Within r2SCAN+U, La4FeGa3O12 (space group P-1) is found to have a unit cell volume (20 atoms) of 238.0 Å³.